DFT results

compound	symmetry	case	functional	remark	result
Bi2O2Se (bismuth oxyselenide)	C2/c, no. 15	Se-on-Bi antisite defect (Se_{Bi}), in the growth environment that most promotes this defect	r²SCAN+rVV10 with HSE06 band edges	-	E_f(q = +1, EF = E_VBM) 0.46 eV; E_f(q = -1, EF = E_VBM) 2.51 eV
SrSi6N8	Imm2, no. 44	missing Sr atom (v_{Sr}), in the growth environment that most promotes this defect	r²SCAN with HSE06 band edges	-	E_f(q = -2, EF = E_VBM) 8.47 eV
AgCdInSe3	Cm, no. 8	missing Cd atom (v_{Cd}), in the growth environment that most promotes this defect	r²SCAN+rVV10 with HSE06 band edges	further charges may be stable	E_f(q = -1, EF = E_VBM) 1.56 eV; E_f(q = -2, EF = E_VBM) 2.02 eV
RbYO2	R-3m, no. 166	missing Y atom (v_{Y}), in the growth environment that most promotes this defect	r²SCAN with HSE06 band edges	-	E_f(q = +1, EF = E_VBM) 4.29 eV; E_f(q = 0, EF = E_VBM) 5.25 eV; E_f(q = -2, EF = E_VBM) 7.27 eV; E_f(q = -3, EF = E_VBM) 9.35 eV
RbMgAsI6	P312, no. 149	Mg-on-As antisite defect (Mg_{As}), in equilibrium with the host's decomposition products	r²SCAN+rVV10 with HSE06 band edges	further charges may be stable	E_f(q = 0, EF = E_VBM) 0.48 eV; E_f(q = -1, EF = E_VBM) 1.73 eV
ordered AgIn0.5Al0.5Te2	I-4, no. 82	missing Te atom (v_{Te}), in the growth environment that most promotes this defect	r²SCAN+rVV10 with HSE06 band edges	-	E_f(q = +2, EF = E_VBM) 1.59 eV; E_f(q = 0, EF = E_VBM) 2.09 eV; E_f(q = -1, EF = E_VBM) 2.93 eV; E_f(q = -2, EF = E_VBM) 4.15 eV; E_f(q = -3, EF = E_VBM) 6.14 eV; E_f(q = -4, EF = E_VBM) 7.89 eV
ordered In0.5Ga0.5N	Pmc2_1, no. 26	Fe replacing Ga (Fe_{Ga}), in equilibrium with the host's decomposition products	r²SCAN with HSE06 band edges	-	E_f(q = 0, EF = E_VBM) 0.39 eV
RhSbS3	Pnma, no. 62	Sn replacing Sb (Sn_{Sb}), in the growth environment that most promotes this defect	r²SCAN with HSE06 band edges	further charges may be stable	E_f(q = -1, EF = E_VBM) 0.89 eV
B-type Sc2O3	C2/m	interstitial H, in the growth that favours it most	r²SCAN with HSE06 band edges	-	E_f(q = +1, EF = E_VBM) -1.60 eV; E_f(q = -1, EF = E_VBM) 5.63 eV
AlTaO4	I41md	N on O's site, site 8b at 0 0.19 0.76, in the growth that favours it most	r²SCAN with HSE06 band edges	further charges may be stable	E_f(q = 0, EF = E_VBM) 2.59 eV; E_f(q = -1, EF = E_VBM) 4.21 eV
CoBO3	R-3c, no. 167	interstitial O (O_{i}), in equilibrium with the host's decomposition products	r²SCAN with HSE06 band edges	further charges may be stable	E_f(q = 0, EF = E_VBM) 4.47 eV; E_f(q = -2, EF = E_VBM) 11.14 eV
Cu2ZnGeTe3S	Cm, no. 8	Mg replacing Cu (Mg_{Cu}), in the growth environment that most promotes this defect	r²SCAN+rVV10 with HSE06 band edges	-	E_f(q = +1, EF = E_VBM) 0.68 eV; E_f(q = 0, EF = E_VBM) 1.15 eV
BaGe2P2	P4_2mc, no. 105	Se replacing P (Se_{P}), in the growth environment that most promotes this defect	r²SCAN with HSE06 band edges	-	E_f(q = +1, EF = E_VBM) 0.69 eV; E_f(q = 0, EF = E_VBM) 1.93 eV
Rb2SrThS4	P2/m, no. 10	Th-on-Sr antisite defect (Th_{Sr}), in the growth environment that most promotes this defect	r²SCAN+rVV10 with HSE06 band edges	further charges may be stable	E_f(q = +2, EF = E_VBM) -5.18 eV; E_f(q = +1, EF = E_VBM) -2.63 eV
2H-tungsten telluride	P6_3/mmc, no. 194	F replacing Te (F_{Te}), in the growth environment that most promotes this defect	r²SCAN+rVV10 with HSE06 band edges	-	E_f(q = +1, EF = E_VBM) 1.74 eV; E_f(q = 0, EF = E_VBM) 2.45 eV; E_f(q = -1, EF = E_VBM) 3.48 eV; E_f(q = -2, EF = E_VBM) 5.11 eV; E_f(q = -3, EF = E_VBM) 6.61 eV
BaMgTe2O7	Ama2, no. 40	H interstitial defect (H_{i}), in the growth environment that most promotes this defect	r²SCAN with HSE06 band edges	-	E_f(q = +1, EF = E_VBM) -1.84 eV; E_f(q = -1, EF = E_VBM) 3.84 eV